Simulation summary

hexagonal Al$_5$C$_3$N (space group P6$_3$/mmc, no. 194) was studied in DFT (r2SCAN), where its mean linear CTE at room temperature equals 6.5 ppm/K, its average linear CTE (300–1000 K) equals 8.5 ppm/K, its mean linear CTE at room temperature (full QHA) equals 6.9 ppm/K, its Gruneisen constant at room temperature equals 1.40, its (∂P/∂T)_V at room temperature equals 3.4 MPa/K and its zero-point lattice expansion ΔV/V equals 0.94 % of volume.